| formula | symmetry | method | result |
|---|---|---|---|
| Sc3IrPd2 | No. 65 | r2SCAN | Sc 3d electron count per atom (filled states) 1.8; centroid of the occupied Sc 3d PDOS (EF = 0) -2.73 eV; Ir 5d electron count per atom (filled states) 8.1; centroid of the occupied Ir 5d PDOS (EF = 0) -3.08 eV; Pd 4d electron count per atom (filled states) 9.3; centroid of the occupied Pd 4d PDOS (EF = 0) -3.72 eV |
| BaAg6Te4 | No. 8 | r2SCAN+rVV10 | Ag 4d electron count per atom (filled states) 9.9; normalized first moment of the occupied Ag 4d projected density of states about the VBM -4.42 eV; Ba 5p electron count per atom (filled states) 6.0; normalized first moment of the occupied Ba 5p projected density of states about the VBM -13.80 eV; Te 5s electron count per atom (filled states) 1.8; normalized first moment of the occupied Te 5s projected density of states about the VBM -11.41 eV |
| LiCaCoH6 | No. 216 | r2SCAN | Co 3d electron count per atom (filled states) 8.0; normalized first moment of the occupied Co 3d projected density of states about the VBM -0.64 eV; H 1s electron count per atom (filled states) 1.4; normalized first moment of the occupied H 1s projected density of states about the VBM -2.56 eV |
| Y2Ni4ZnGe3 | P-4m2 | r2SCAN | Ge 4s electron count per atom (filled states) 1.4; centroid of the occupied Ge 4s PDOS (EF = 0) -9.23 eV; Ge 4p electron count per atom (filled states) 3.3; centroid of the occupied Ge 4p PDOS (EF = 0) -3.38 eV |
| Fr2AgI5 | Fmmm | r2SCAN+rVV10 | Ag 4d electron count per atom (filled states) 9.9; normalized first moment of the occupied Ag 4d projected density of states about the VBM -3.12 eV; I 5p electron count per atom (filled states) 5.4; normalized first moment of the occupied I 5p projected density of states about the VBM -1.67 eV |
| La5RuSi2 | No. 55 | r2SCAN | Si 3p electron count per atom (filled states) 3.0; centroid of the occupied Si 3p PDOS (EF = 0) -1.57 eV |
| Ca2AlRhO6 | P21/c | r2SCAN | Al 3p electron count per atom (filled states) 0.6; centroid of the occupied Al 3p PDOS (EF = 0) -4.87 eV; Rh 4d electron count per atom (filled states) 6.7; centroid of the occupied Rh 4d PDOS (EF = 0) -4.30 eV; O 2p electron count per atom (filled states) 5.1; centroid of the occupied O 2p PDOS (EF = 0) -3.08 eV |
| La2Pd4Al3Si | No. 115 | r2SCAN | La 5d electron count per atom (filled states) 2.1; centroid of the occupied La 5d PDOS (EF = 0) -2.41 eV; La 4f electron count per atom (filled states) 0.2; centroid of the occupied La 4f PDOS (EF = 0) -1.94 eV; Pd 4d electron count per atom (filled states) 9.3; centroid of the occupied Pd 4d PDOS (EF = 0) -3.73 eV |
| calcium ferrite-type SrSc2O4 | - | r2SCAN | Sc 3d electron count per atom (filled states) 1.2; normalized first moment of the occupied Sc 3d projected density of states about the VBM -2.16 eV; O 2p electron count per atom (filled states) 5.1; normalized first moment of the occupied O 2p projected density of states about the VBM -1.65 eV |
| FrNiCl3 | No. 194 | r2SCAN+U+rVV10 | Ni 3d electron count per atom (filled states) 8.3; normalized first moment of the occupied Ni 3d projected density of states about the VBM -2.88 eV; Cl 3p electron count per atom (filled states) 5.6; normalized first moment of the occupied Cl 3p projected density of states about the VBM -1.58 eV |
| LaMoN3 | No. 161 | r2SCAN | N 2p electron count per atom (filled states) 3.9; normalized first moment of the occupied N 2p projected density of states about the VBM -2.66 eV |
| Ca2AgGeSi2 | No. 69 | r2SCAN | Si 3p electron count per atom (filled states) 3.5; centroid of the occupied Si 3p PDOS (EF = 0) -3.19 eV |
| TlAg2AlSe4 | No. 82 | r2SCAN+rVV10 | Se 4p electron count per atom (filled states) 4.7; normalized first moment of the occupied Se 4p projected density of states about the VBM -2.72 eV |